First-principles data

We ran MACE-MPA-0 (machine-learned potential) on ordered Mg0.75Cd0.25O in No. 166 and found that its unit-cell volume (hexagonal axes) is 254.5 Å³, its number of atoms in the cell is 24 and its volume per atom is 10.60 Å³.
We ran r2SCAN meta-GGA on intermetallic Ba2PtAg in No. 38 and found that its unit-cell volume is 259.0 Å³ and its number of atoms in the cell is 8.
We ran HSE06 hybrid DFT on Ag2ZnGeS3Te in No. 8 and found that its unit-cell volume (16 atoms) is 379.6 Å³ and its volume per atom is 23.72 Å³.
When GdLu3O6 in R3 is calculated with HSE06 hybrid DFT, the unit-cell volume (hexagonal axes) is 422.7 Å³, the number of formula units Z is 3 and the volume per atom is 14.09 Å³.
We ran HSE06+D3 on Te2I in No. 12 and found that its unit-cell volume is 473.4 Å³ and its number of atoms in the cell is 12.
We ran PET-MAD-S 1.6 (machine-learned potential) on Ca2Rh in I4/mcm and found that its unit-cell volume is 308.5 Å³ and its number of formula units Z is 4.
When Nb2NiAs (niobium nickel arsenide) in No. 11 is calculated with PET-OMat-S (machine-learned potential), the unit-cell volume (Z = 2) is 125.3 Å³ and the volume per atom is 15.67 Å³.
We ran r2SCANh on Hg3Be3Se4Te2 in No. 156 and found that its unit-cell volume is 296.0 Å³, its number of formula units Z is 1 and its volume per atom is 24.67 Å³.
When Li2Sr2CTe in No. 31 is calculated with DFT (PBEsol), the unit-cell volume is 261.0 Å³ and the number of atoms in the cell is 12.
When Sn2Si5 (tin silicide) in No. 160 is calculated with PET-OMat-S (machine-learned potential), the unit-cell volume (hexagonal axes, 42 atoms) is 1028 Å³.
We ran SevenNet-0 (machine-learned potential) on intermetallic MgYAuAg in No. 216 and found that its unit-cell volume (16 atoms) is 340.0 Å³.
We ran DFT (PBEsol) on AuZnP3 (gold zinc phosphide) in No. 12 and found that its unit-cell volume is 358.7 Å³ and its number of atoms in the cell is 20.